r2SCAN+rVV10 and HSE06 gives BaSrMnS3 (No. 62) a high-frequency dielectric constant of 4.82, an ionic dielectric constant of 5.92, a refraction index of 2.20, a birefringence of 0.006, a reflectivity below the band gap of 0.140 and an electronic contribution to the polarizability of 20.3 Å³ per formula unit.
HSE06 gives BaAgBSe3 (No. 12) a high-frequency dielectric constant of 5.90, a refraction index of 2.43, a birefringence of 0.311, a reflectivity below the band gap of 0.174 and an electronic contribution to the polarizability of 22.5 Å³ per formula unit.
HSE06 gives Na2PtS2 (No. 36) a high-frequency dielectric constant of 5.31, a refraction index of 2.30, a birefringence of 0.750, a reflectivity below the band gap of 0.156 and an electronic contribution to the polarizability of 14.1 Å³ per formula unit.
r2SCAN gives Sm2SCl4 (No. 15) a high-frequency dielectric constant of 4.24, an ionic dielectric constant of 7.60, a refraction index of 2.06, a birefringence of 0.075, a reflectivity below the band gap of 0.120 and an electronic contribution to the polarizability of 21.2 Å³ per formula unit.
HSE06 predicts that MgZn7O8 (No. 8) has a high-frequency dielectric constant of 3.62, a refraction index of 1.90, a birefringence of 0.016, a reflectivity below the band gap of 0.097 and an electronic contribution to the polarizability of 21.0 Å³ per formula unit.
r2SCAN+U and HSE06 predicts that Cu2FeF9 (No. 164) has a high-frequency dielectric constant of 3.72, an ionic dielectric constant of 3.63, a refraction index of 1.93, a birefringence of 0.010, a reflectivity below the band gap of 0.101 and an electronic contribution to the polarizability of 18.2 Å³ per formula unit.
HSE06 predicts that OsCl4 (No. 65) has a high-frequency dielectric constant of 4.37, a refraction index of 2.09, a birefringence of 0.458, a reflectivity below the band gap of 0.124 and an electronic contribution to the polarizability of 14.7 Å³ per formula unit.
r2SCAN gives Ag2GeS3 (No. 36) a high-frequency dielectric constant of 7.19, an ionic dielectric constant of 3.14, a refraction index of 2.68, a birefringence of 0.144, a reflectivity below the band gap of 0.209 and an electronic contribution to the polarizability of 21.6 Å³ per formula unit.
HSE06 gives SmMg2H7 (No. 92) a high-frequency dielectric constant of 5.66, a refraction index of 2.38, a birefringence of 0.025, a reflectivity below the band gap of 0.167 and an electronic contribution to the polarizability of 13.0 Å³ per formula unit.
r2SCAN+U and HSE06 gives CaFe2O(BO3)2 (R32) a high-frequency dielectric constant of 2.91, an ionic dielectric constant of 3.32, a refraction index of 1.71, a birefringence of 0.086, a reflectivity below the band gap of 0.068 and an electronic contribution to the polarizability of 15.9 Å³ per formula unit.
r2SCAN+U and HSE06 gives Sr6InCr(BO3)6 (R-3) a high-frequency dielectric constant of 3.07, an ionic dielectric constant of 6.56, a refraction index of 1.75, a birefringence of 0.039, a reflectivity below the band gap of 0.075 and an electronic contribution to the polarizability of 37.5 Å³ per formula unit.
r2SCAN and r2SCAN+rVV10 gives Mg2CdSe3 (No. 9) a high-frequency dielectric constant of 4.83, an ionic dielectric constant of 2.67, a refraction index of 2.20, a birefringence of 0.004, a reflectivity below the band gap of 0.140 and an electronic contribution to the polarizability of 21.5 Å³ per formula unit.